When MoAu2Ag in P4/mmm is calculated with MS-B86bl, the electronic DOS in a window of about ±0.2 eV centered on the Fermi energy is 0.612 states/eV per atom and the average Fermi velocity is 4.871 10⁵ m/s.